DFT results

MgNbOsAl (F-43m), at 600 K / r2SCAN / frequency at 50% cumulative lattice thermal conductivity for 100 nm grains 91 1/cm / frequency at 90% cumulative lattice thermal conductivity for 100 nm grains 208 1/cm
monoclinic ErFMoO4 (No. 14), at 300 kelvin / r2SCAN / frequency at 50% cumulative lattice thermal conductivity for 100 nm grains 56 1/cm / frequency at 90% cumulative lattice thermal conductivity for 100 nm grains 338 1/cm
rhombohedral Cu3S3Sc (No. 148), at 300 kelvin / r2SCAN / frequency at 50% cumulative lattice thermal conductivity for 100 nm grains 47 1/cm / frequency at 90% cumulative lattice thermal conductivity for 100 nm grains 97 1/cm
rhombohedral Ba4Mn3O12Sc (No. 166), at 300 kelvin / r2SCAN+U / frequency at 50% cumulative lattice thermal conductivity for 100 nm grains 64 1/cm / frequency at 90% cumulative lattice thermal conductivity for 100 nm grains 242 1/cm